Mg₂HfPd₃ (space group Cmmm, #65)
functional: r²SCAN
energy above the convex hull: 0.0 meV/atom
cohesion energy: 4.40 eV atom⁻¹
total density of states (TDOS) at E_F: 0.44 per eV per atom
γ_band: 6.30 mJ/(mol K²)
density: 9.01 g cm⁻³
formation energy per atom including spin-orbit coupling: -0.719 eV atom⁻¹

BaTiTeO₆ (space group P3̄1c, #163)
functional: r²SCAN
vibrational entropy at 50 K: 18.9 J/(mol K)
vibrational entropy at 100 K: 54.0 J/(mol K)
vibrational entropy at 200 K: 123.3 J/(mol K)
vibrational entropy at 298 K: 183.6 J/(mol K)
vibrational entropy at 600 K: 315.9 J/(mol K)
vibrational entropy at 1000 K: 424.8 J/(mol K)

Mg3IrCu2 (space group P-3m1)
functional: r²SCAN
energy above the convex hull: 58 meV/atom
cohesion energy: 3.53 eV atom⁻¹
total density of states (TDOS) at E_F: 0.28 per eV per atom
γ_band: 4.02 mJ/(mol K²)
density: 7.26 g cm⁻³
formation energy per atom including spin-orbit coupling: -0.182 eV atom⁻¹

AgCuGaF6 (space group C2/c)
functional: r²SCAN
vibrational entropy at 50 K: 31.5 J/(mol K)
vibrational entropy at 100 K: 82.8 J/(mol K)
vibrational entropy at 200 K: 175.5 J/(mol K)
vibrational entropy at 298 K: 247.5 J/(mol K)
vibrational entropy at 600 K: 391.5 J/(mol K)
vibrational entropy at 1000 K: 503.1 J/(mol K)

Mg₃InN (space group Pm3̄m, #221)
functional: r²SCAN
lowest zone-center optical phonon frequency (negative if imaginary): 154.4 cm-1
isotropically averaged linear thermal expansion coefficient (TEC) at 300 K: 14.29 ppm/K
Grüneisen γ(300 K): 1.501
constant-pressure heat capacity at 300 K: 112.90 J/(mol K)
S(298.15 K): 130.95 J/(mol K)

Ta₅CrRu₄ (space group P4/mmm, #123)
functional: r²SCAN
energy above the convex hull: 44 meV/atom
cohesion energy: 7.17 eV atom⁻¹
total density of states (TDOS) at E_F: 0.42 per eV per atom
γ_band: 9.9 mJ/(mol K²)
density: 14.54 g cm⁻³
formation energy per atom including spin-orbit coupling: -0.338 eV atom⁻¹

FeAlGe (space group Pnma, #62)
functional: PBEsol+DMFT
Sommerfeld constant: 33.12 mJ/(mol K²)

Zn₂HfO₄ (space group C2/m, #12)
functional: r²SCAN
isochoric heat capacity C_V at T = 50 K: 26.6 J/(mol K)
isochoric heat capacity C_V at T = 100 K: 63.0 J/(mol K)
isochoric heat capacity C_V at T = 200 K: 112.0 J/(mol K)
isochoric heat capacity C_V at T = 298 K: 137.9 J/(mol K)
isochoric heat capacity C_V at T = 600 K: 163.1 J/(mol K)
isochoric heat capacity C_V at T = 1000 K: 170.1 J/(mol K)

melt-quenched amorphous Hf₀.₅₈Y₀.₂Nb₀.₁₆Zr₀.₀₆O₁.₉₈
functional: r²SCAN+rVV10
remark: a learned potential made the glass
S_vib at T = 300 K: 2.42 k_B per atom
phonon zero-point energy: 67.3 meV/atom

NiAlNO (space group P4/nmm)
functional: PBEsol+DMFT
Sommerfeld constant: 5.808 mJ/(mol K²)

V₂MnSn₂Si₄ (space group C2, #5)
functional: PBEsol+DMFT
Sommerfeld constant: 31.464 mJ/(mol K²)

LiEr₄Ge₄ (space group Pnma, #62)
functional: r²SCAN, harmonic, at constant volume
isochoric heat capacity at 298 K from r2SCAN harmonic lattice dynamics: 213.3 J/(mol K)

Ag₂CuCl₆ (space group P2₁/c, #14)
functional: r²SCAN+U+rVV10
energy above the convex hull: 1 meV/atom
total density of states (TDOS) at E_F: 0.05 per eV per atom
γ_band: 1.17 mJ/(mol K²)
density: 4.04 g cm⁻³

BaMg₈Al₄ (space group I4/mmm, #139)
functional: r²SCAN
energy above the convex hull: 15 meV/atom
cohesion energy: 2.41 eV atom⁻¹
total density of states (TDOS) at E_F: 0.37 per eV per atom
γ_band: 11.4 mJ/(mol K²)
density: 2.51 g cm⁻³

B21O24N5 (space group C2)
functional: r²SCAN, quasi-harmonic to first order, at constant pressure, with the electrons' part, if any
remark: relaxed again to a c axis 7% shorter than its try's
r2SCAN isobaric heat capacity at 300 K: 590 J/(mol K)

CaCuAuGe2 (space group I-4m2)
functional: r²SCAN
energy above the convex hull: 45 meV/atom
cohesion energy: 3.86 eV atom⁻¹
total density of states (TDOS) at E_F: 0.29 per eV per atom
γ_band: 3.45 mJ/(mol K²)
density: 7.85 g cm⁻³
formation energy per atom including spin-orbit coupling: -0.437 eV atom⁻¹